Computed values

DFT (PBEsol) predicts that VO (Pm-3m) has a unit cell volume of 58.30 Å³ and a number of atoms in the cell of 6.

r2SCAN meta-GGA predicts that Sn2Pt2Ce (P4/nmm, tetragonal) has a volume of the unit cell of 225.1 Å³, a number of atoms in the cell of 10 and a volume per atom of 22.51 Å³.

PET-OMAD-S (machine-learned potential) predicts that ordered Ba0.5Sr0.5Pd2Sn2 (P-1, triclinic) has a conventional cell volume (10 atoms) of 238.9 Å³ and a volume per atom of 23.89 Å³.

DFT (PBEsol) predicts that Hf2MgO5 (Cmcm, orthorhombic) has a cell volume (Z = 4) of 418.1 Å³.

r²SCAN+U predicts that dysprosium cobaltate (DyCoO3) (Pnma, orthorhombic) has a volume of the unit cell of 204.0 Å³, a number of atoms in the cell of 20 and a volume per atom of 10.20 Å³.

HSE06 hybrid DFT predicts that Ti3GeO8 (P2) has a unit cell volume (Z = 1) of 118.2 Å³ and a volume per atom of 9.850 Å³.

r2SCAN meta-GGA predicts that La2Pd4GaSi3 (P-4m2) has a cell volume V (Z = 1) of 186.3 Å³ and a volume per atom of 18.63 Å³.

DFT (PBEsol) gives cubic inverse perovskite Ca3GeO a unit-cell volume of 102.6 Å³, a number of atoms in the cell of 5 and a volume per atom of 20.51 Å³.

DFT (PBEsol) gives Mo2CoW (C2/m, monoclinic) a cell volume V (Z = 4) of 228.7 Å³.

r2SCAN meta-GGA gives PtFeCa2O6 (P21/c, monoclinic) a volume of the unit cell (Z = 2) of 223.6 Å³ and a volume per atom of 11.18 Å³.

r²SCAN+D3(BJ) predicts that Ti3HfSe8 (P-3m1, trigonal) has a volume of the unit cell of 271.5 Å³ and a number of formula units Z of 1.

r2SCAN meta-GGA gives Ba7H12Cl2 (P-6, hexagonal) a unit cell volume of 416.2 Å³ and a number of formula units Z of 1.